Computed values

When AlN (P63mc) is measured, the thermal conductivity is 170 W/(m K) (packaging ceramic).
Task: estimate the Boltzmann equation in the hybrid HSE06 result for AlN (F4̄3m) (temperature: 300).
Answer: average κL at 300 K (HSE06, BTE) 313.58 W m⁻¹ K⁻¹, lowest directional lattice thermal conductivity at 300 K from the Boltzmann transport equation with HSE06 313.58 W m⁻¹ K⁻¹, κL,max/κL,min at 300 K (HSE06, BTE) 1.00, phonon ⟨Γ/ω⟩ at 300 K (HSE06, BTE) 0.18 % and ratio of coherences' conductivity κC to total lattice thermal conductivity at 300 K (Boltzmann equation, HSE06) 0.57 %